Simulation summary

crystal & symmetry & case & functional & remark & result \\
\hline
Cd2Sr2SbAsF2 & R3m, No. 160 & - & HSE06 with spin-orbit coupling where it matters, at 300 K & - & density-of-states mass of the holes in HSE06 0.68 mₑ \\
interface of LaScO3 with YLuO3, strained to LaScO3 (001) & - & - & a dielectric-dependent hybrid+SOC & this method failed a lab check: barrier for electrons & electron barrier from the first layer into the second 0.556 eV \\
Na3TlO2 & Pnma & holes & HSE06+SOC & - & highest power factor over relaxation time (300 K) 11 ×10¹⁰ W/(m K² s); highest power factor over relaxation time (600 K) 22 ×10¹⁰ W/(m K² s); highest power factor over relaxation time (900 K) 28 ×10¹⁰ W/(m K² s) \\
Zn5MgTe6 & P3m1, No. 156 & - & PBEsol & - & bulk modulus 47 GPa \\
ordered Sr0.5Ca0.5Rh2 & F-43m, No. 216 & - & r2SCAN & - & interband ε2 (0.5 eV) 61; interband ε2 (0.75 eV) 49; interband ε2 (1 eV) 62; interband ε2 (1.25 eV) 51; interband ε2 (1.5 eV) 38; interband ε2 (2 eV) 18 \\
2H-BaNiO3 & P63/mmc & - & r2SCAN+U & - & hydrostatic bulk modulus 97.8 GPa \\
Mn2CrV3P6O24 & P1, No. 1 & - & r2SCAN+U & - & rms displacement at 298 K (V, a) 0.064 Å; rms displacement at 298 K (V, b) 0.064 Å; rms displacement at 298 K (V, c) 0.063 Å; rms displacement at 298 K (P, a) 0.066 Å; rms displacement at 298 K (P, b) 0.065 Å; rms displacement at 298 K (P, c) 0.065 Å \\
As4S4 & C2/c, No. 15 & point defect Ge_As & r2SCAN+rVV10, against HSE06's band edges & - & defect's deepest level, from the nearer band edge 0.93 eV; defect's donor level, below the conduction-band bottom 2.05 eV; dopant acceptor level above the valence-band top 0.93 eV \\
Pbam Ti9Se2(010) on a Fm-3m GeTe(100) substrate & - & - & r2SCAN+rVV10 & - & shortest distance across 2.55 Å; interface dipole -0.23 eV \\
Pb3RaCl8 & Pm-3m, No. 221 & - & r2SCAN+rVV10 & - & mean Bader charge (Ra) 1.64 e; mean Bader charge (Pb) 1.39 e; mean Bader charge (Cl) -0.73 e \\
TiMg3SrN4 & I4_1/a, No. 88 & point defect Li_Sr & r2SCAN with HSE06 band edges & further charges may be stable & transition level above valence band (0/-1) 0.45 eV; transition level below conduction band (0/-1) 3.14 eV \\
CuNiScY & F-43m, No. 216 & - & r2SCAN & - & wavelength (dip in reflectance) 650 nm; reflectance (dip in reflectance) 41 % \\